formula & space group & method & formation enthalpy [eV per atom] \\
\hline
NbVFe & Amm2 & r2SCAN & -0.07 \\